crystal	symmetry	method	density [g/cm3]	atomization energy per atom [eV per atom]
Cs2Rb6Sb2O9	C2/m, #12	DFT (r2SCAN)	4.21	3.52